hybrid DFT (HSE06) gives interstitial Al in CaAl2O4 (P2_1/c, no. 14) a (+3/+1) charge transition level above the VBM of 4.62 eV and a (+3/+1) charge transition level below the CBM of 1.64 eV.
r2SCAN+U predicts that an AuWSbO6(13-1) slab (C2/c, no. 15) has a ΔE_ads(H2O) at a metal/metalloid cation site of -1.66 eV, a ΔE_ads(NH3) at a metal/metalloid cation site of -1.58 eV and a ΔΔE_ads(H2O − NH3) at a metal/metalloid ion site of -0.08 eV.
DFT (r2SCAN) gives Rb2K3PuO6 (C2/m, no. 12) a volume of 19.1 Å3/atom.
r2SCAN+rVV10 predicts that CuAu (101) on tungsten carbide-type TaN (10−10) has an ideal work of separation of 1.69 J m-2, a work of adhesion (limited to the metal's work of cohesion) of 1.69 J m-2, an equilibrium contact angle of 78.6 ° and a film–substrate separation of 2.05 Å.
r2SCAN+rVV10 gives Li2CuIBr2 (Cmc2_1, no. 36) a mh* (∥ c) of 3.2 m_0, a m*h,b of 15 m_0 and a hole eff. mass (a direction) of 49 m_0.
DFT (r2SCAN) gives LaZn4 (Cmcm, no. 63) a net magnetization of 0.00 Bohr magnetons per atom.
DFT (r2SCAN) gives Ca4Ni3In16 (P4/mmm, no. 123) a spectral extent of optical hyperbolicity of 0.00 eV and an absorptive part ε2 of the interband dielectric function averaged from 800 to 2500 nm of 60.
DFT (r2SCAN) gives the (110) surface of Sc4C3 (I-43d) (ending in half a plane of C over C and Sc) a calculated energy gap at the surface of 0.00 eV.
DFT (r2SCAN) predicts that Mn2CrO4 (C2/c, no. 15) has a calculated EP at the smallest direct gap of 0.05 eV.
r2SCAN+rVV10 predicts that C2H3N5O2 (P2_1/c, no. 14) has a me* of 8.70 m_0.
optB88-vdW gives Mo2WVSe5Te3 (Pm, no. 6) a calculated energy gap of 0.00 eV.
r2SCAN+rVV10 gives the (02-1) surface of CuS2Br6 (P-1) a surface energy of 0.18 J m-2.
r2SCAN+rVV10 predicts that a Zr24P8H(11-1) slab (P2, no. 3) has a surface energy of 2.08 J m-2.
DFT (r2SCAN) predicts that BaRhGa2 (Cmcm, no. 63) has a Vzz at the Ga nucleus of 8.45 ×10²¹ V/m², a Ga-site field-gradient asymmetry parameter of 0.13, an absolute value of eQV_zz/h at the gallium nucleus of 34.9 MHz and a highest zero-field quadrupole resonance frequency of the Ga nuclei of 17.5 MHz.
r2SCAN+rVV10 predicts that Sr5Se4S (I4/mmm) (at 600 K) has a wavenumber below which modes carry 50% of the heat in a polycrystal with 100 nm grains of 76 1/cm and a wavenumber below which modes carry 90% of the heat in a polycrystal with 100 nm grains of 126 1/cm.
r2SCAN+rVV10 with HSE06 band edges predicts that a B2 YAg (110)/trigonal Ge2Sb2Te5 (0001) stack (remark: this method failed a lab check: a barrier's change between two metals on one substrate) has a Schottky barrier Φn of -0.211 eV and a Schottky barrier Φp of 0.544 eV.
hybrid DFT (HSE06) gives RbKPdBr2Cl2 (P2/m) a calculated energy gap of 2.80 eV.
r2SCAN+rVV10 predicts that amorphous Zn40In28Sn25Ga7 oxide (remark: a learned potential made the glass; this method failed its lab check; its conductivities tend to be low) has a κAF at 100 K of 0.443 W/(m·K), a κAF at 150 K of 0.573 W/(m·K), a κAF at 200 K of 0.661 W/(m·K), a κAF at 250 K of 0.721 W/(m·K), a κAF at 400 K of 0.813 W/(m·K) and a κAF at 500 K of 0.840 W/(m·K).
G₀W₀@r2SCAN predicts that AgMg2GaTe4 (I-42m) has a smallest direct quasiparticle gap from G0W0 on top of r2SCAN of 2.57 eV and an energy of the minimum direct gap above Eg in r²SCAN-based G₀W₀ of 0.00 eV.
r2SCAN+U predicts that Cu5Co19O32 (Cm) has a me* of 13.00 m_0.
DFT (r2SCAN) predicts that a Hf5Ge3N(10-10) slab (P6_3/mcm, no. 193) has a surface energy of 1.92 J m-2.
DFT-PBEsol gives A15 Mo3Si (Pm-3n, no. 223) a C33 of 503 GPa, a C44 of 119 GPa and a C66 of 119 GPa. Experimentally, Mo3Si (Pm-3n) has a C44 of 130 GPa (single crystal, nanoindentation).
DFT (r2SCAN) gives TiRhGe (Pnma, no. 62) an absorptive part of the interband relative permittivity at 3 eV of 14 and an absorptive part of the interband relative permittivity at 5 eV of 10.
r2SCAN+rVV10 gives SrTeSe2 (Cmc2_1, no. 36) a nearest-neighbour bond length d(Te–Se) of 2.59 Å and a nearest-neighbour bond length d(Sr–Se) of 3.15 Å.